Calculations on UBi2O6(11-20) surface (P-3m1) (7.7-Å-thick slab) with r2SCAN yield a surface electron affinity of 3.88 eV.